Calculated properties

Calculations on Cr2 Hf1 N4 Ti1 [P2/m, no. 10] with DFT-PBE (remark: another spin order may be lower) yield a net moment of 4.07 μB/formula unit.
With r2SCAN+rVV10, we obtain for Se2 Te1 [P-3m1, no. 164] a net moment of 0.00 μB/formula unit.